| Crystal | Space group | System | Method | Remark | Result |
|---|---|---|---|---|---|
| Ca-Pt-In compound CaPt4In6 | #121 | - | r2SCAN | - | formation energy -0.7 eV/atom |
| Pt-Co-Al compound Pt2CoAl3 | #123 | +1.5% uniaxial strain along [110], other dimensions held | PET-OMAD-S (machine-learned potential) | - | lowest optical phonon at the zone centre (negative if imaginary) 51.81 cm⁻¹ |
| Cr-Ga compound Cr3Ga | #223 | - | r2SCAN | - | vibrational free energy (50 K) 34 meV/atom; vibrational free energy (100 K) 32 meV/atom; vibrational free energy (200 K) 16 meV/atom; vibrational free energy (298 K) -10 meV/atom; vibrational free energy (600 K) -132 meV/atom; vibrational free energy (1000 K) -354 meV/atom |
| ZrTe5 (zirconium pentatelluride) | #8 | conduction-band electrons | r²SCAN + SOC | The undoped crystal's own electrons and holes change the coefficient by 10 μV/K or more up to 10¹⁸ per cm³ at 300 K, up to 10¹⁹ at 600 K and up to 10²⁰ at 900 K, and the second set's often at heavier doping and lower temperature too. Those values, of which some even have their sign reversed, hang on the gap, and on giving electrons and holes the same relaxation time. r2SCAN usually makes a gap too narrow. HSE06 gives these bands a gap of 0.29 eV | highest power factor over relaxation time (with a coefficient of at least 100 microvolt per K, 300 K) 11 ×10¹⁰ W/(m K² s) |
| barium manganese germanide (BaMn2Ge2) | #139 | (001) surface plane, a half-occupied layer of Ba termination above Ge | r2SCAN | - | outer atoms move out from slab middle (Ba) -0.18 Å |
| cesium rubidium thallium chloride (CsRbTl2Cl8) | #82 | - | HSE06 | - | calculated band gap 3.9 eV |
| BaCa2SbP | #99 | - | r²SCAN+rVV10 | - | rms displacement along one axis at 298 K (Ba) 0.148 Å; rms displacement along one axis at 298 K (Ca) 0.129 Å; rms displacement along one axis at 298 K (Sb) 0.127 Å; rms displacement along one axis at 298 K (P) 0.114 Å |
| Ba-Mg-Ni-Ga compound BaMg2NiGa | #123 | - | r2SCAN | - | mean Bader basin volume (Ba) 30.4 Å³; mean Bader basin volume (Mg) 11.2 Å³; mean Bader basin volume (Ni) 37.5 Å³; mean Bader basin volume (Ga) 27.5 Å³ |
| Bi3O4Cl | #15 | at 300 K | r2SCAN | - | median free path (heat carriers) 5.1 nm; median speed (heat carriers) 1.5 km/s; median lifetime (heat carriers) 4.3 ps |
| gold copper indium sulfide (AuCu2InS4) | #121 | neutral gold monovacancy (V_Au), 32-atom cell | PBEsol+DMFT | - | largest lasting moment of a d shell in the paramagnet 0.025 μB; largest instantaneous moment of a d shell 0.457 μB |
| RuAl2 | Fddd | (001) surface, 8.8 Å film | HSE12s | doubtful: it includes the strain energy of another functional's geometry | surface energy 2.2 J/m2 |
| Co-Ni-Pt compound CoNi5Pt2 | #139 | - | r2SCAN | - | permittivity at 633 nm (ε1) -17; permittivity at 633 nm (ε2) 21 |
| La-Ir compound LaIr | #194 | - | r2SCAN | - | magnetic moment 0.0 μB/atom |
| bismuth magnesium chromium oxide (BiMgCrO5) | #14 | - | r²SCAN+U | - | sizes of spin moments (with spin-orbit coupling, Cr) 0.79 μB; net spin moment (with spin-orbit coupling) 0.99 μB per formula unit |
| CaF2 | Fm-3m | vacancy of Ca next to interstitial H | HSE06 | the host may rearrange around v_Ca–H_i(+1) | transition level above valence band (+1/0) 1.17 eV; transition level below conduction band (+1/0) 8.28 eV |
| potassium sodium rhodium fluoride (K2NaRhF6) | #225 | - | r2SCAN | - | field gradient Vzz (K) 0.00 ×10²¹ V/m²; field gradient Vzz (Na) 0.00 ×10²¹ V/m²; field gradient Vzz (Rh) 0.00 ×10²¹ V/m²; field gradient Vzz (F) 13.7 ×10²¹ V/m²; field gradient's asymmetry (F) 0.00 |